| Formula | Space group | Theory | rms Fermi velocity [10⁵ m/s] | Plasma frequency ω$_{p}$ along a [eV] | Plasma frequency for light polarized along b [eV] | ω$_{p}$,c [eV] |
|---|---|---|---|---|---|---|
| orthorhombic scandium monogermanide (ScGe) | Cmcm, No. 63 | r²SCAN | 5.00 | 2.29 | 3.07 | 5.79 |